DFT results

Crystal	Space group	Theory	Remark	Result
CdHgS2	P3m1	DFT-r2SCAN	-	unit cell volume 205.8 Å³; number of atoms in the cell 8; volume per atom 25.73 Å³
rhombohedral ordered Hg0.5Cd0.5Po	R3m, rhombohedral	r²SCAN+rVV10	-	volume of the unit cell (hexagonal axes) 454.4 Å³; number of atoms in the cell 12
trigonal Fe2CoRhIr2	P-3m1, trigonal	DFT-r2SCAN	-	unit cell volume 80.40 Å³; number of atoms in the cell 6; volume per atom 13.40 Å³
RbBa2As5	Cmc21	r²SCAN+rVV10	-	volume of the unit cell 976.3 Å³; number of atoms in the cell 32; volume per atom 30.51 Å³
monoclinic aluminum orthovanadate	C2/m, monoclinic	r²SCAN+U	-	volume of the conventional unit cell 254.6 Å³; number of atoms in the cell 24
Au4InSb3	Cmmm	DFT-r2SCAN	-	unit cell volume (Z = 2) 368.6 Å³
hexagonal RbMg3Co2Tl6	P6/mmm, hexagonal	DFT-r2SCAN	-	unit cell volume (12 atoms) 293.3 Å³
hexagonal Mg3Zr2Bi3	P63/mcm, hexagonal	r²SCAN+rVV10	-	unit cell volume 403.8 Å³; number of formula units Z 2; volume per atom 25.24 Å³
trigonal FeNi3Al2	P-3m1, trigonal	DFT-r2SCAN	-	volume of the conventional unit cell 69.84 Å³; number of atoms in the cell 6
SrAlSbTe4	P21/c	DFT-r2SCAN	-	unit cell volume (Z = 4) 984.2 Å³
triclinic Rb2AgP3S9	P1, triclinic	HSEsol	-	cell volume V 437.4 Å³; number of atoms in the cell 15
monoclinic zirconium(IV) iodide	C2/c, monoclinic	r²SCAN+rVV10	-	volume of the unit cell 1629 Å³; number of formula units Z 8; volume per atom 40.72 Å³
Hf3Pb	Pm-3m	DFT-PBEsol	-	cell volume (Z = 1) 86.06 Å³
β-La2WO6	-	DFT-r2SCAN	-	unit cell volume (72 atoms) 1000 Å³
orthorhombic Ca3InNSb2	Immm, orthorhombic	MS1	-	cell volume 355.1 Å³; number of atoms in the cell 14
LiBi	P4/mmm	PET-MAD-S 1.6 (machine-learned potential)	-	unit cell volume (2 atoms) 47.64 Å³
orthorhombic caesium triiodide	Pnma, orthorhombic	r²SCAN+rVV10	-	conventional cell volume (16 atoms) 743.2 Å³
hexagonal Ge2Sb2Te5	P-3m1	DFT (LDA)	-	unit cell volume (Z = 1) 259.0 Å³; volume per atom 28.77 Å³
monoclinic MgHg3S3Se	Pm, monoclinic	DFT-PBE	-	cell volume V (8 atoms) 215.1 Å³
orthorhombic Mn2Fe4PdNi5	Pmm2, orthorhombic	DFT-r2SCAN	doubtful: it relaxed to a cell whose proportions differ from the given one's by over 8%	conventional cell volume (12 atoms) 144.5 Å³
hexagonal iron diboride	P6/mmm, hexagonal	DFT-r2SCAN	-	cell volume V 24.36 Å³; number of atoms in the cell 3
rhombohedral TiMoCo3Al3	R-3m, rhombohedral	DFT-r2SCAN	-	volume of the unit cell (hexagonal axes, Z = 3) 323.0 Å³
Ru7Rh	Fm-3m	DFT-r2SCAN	-	unit cell volume (Z = 4) 433.9 Å³; volume per atom 13.56 Å³
monoclinic RhI2Br	C2/m, monoclinic	r²SCAN+D4	-	unit cell volume (16 atoms) 498.2 Å³